DFT results

Ba2TiSnO6 in P4/mmm
functional: r²SCAN
volume of the conventional unit cell: 134.7 Å³
number of atoms in the cell: 10

Ni8B3C in P422
functional: HISS
volume of the unit cell (Z = 1): 99.93 Å³
volume per atom: 8.327 Å³

Ba2Cd2Au4LiZn in C222
functional: r²SCAN
cell volume V (20 atoms): 492.9 Å³

Ga2InN3 in Immm
functional: PET-OMat-S (machine-learned potential)
cell volume: 131.3 Å³
number of atoms in the cell: 12

ZnAlGaSe4 in I-4
functional: GGA-PBEsol
unit cell volume: 330.0 Å³
number of formula units Z: 2

rhombohedral BiAlO3
functional: GGA-PBEsol
cell volume V (hexagonal axes, 30 atoms): 329.9 Å³

Hf6NO in R-3
functional: r²SCAN
unit-cell volume (hexagonal axes, Z = 3): 413.8 Å³

MgPd5 in R32
functional: r²SCAN
conventional cell volume (hexagonal axes, Z = 3): 272.2 Å³

Ga5N4As in R3m
functional: PET-MAD-S 1.6 (machine-learned potential)
conventional cell volume (hexagonal axes): 395.0 Å³
number of atoms in the cell: 30

Ta4CoNi in I422
functional: r²SCAN
cell volume V (Z = 2): 184.4 Å³

Al2O3 in Cm
functional: r²SCAN
unit-cell volume: 1602 Å³
number of formula units Z: 32

FeGaF6 in Imma
functional: PBE+U
unit cell volume: 554.6 Å³
number of formula units Z: 4
volume per atom: 17.33 Å³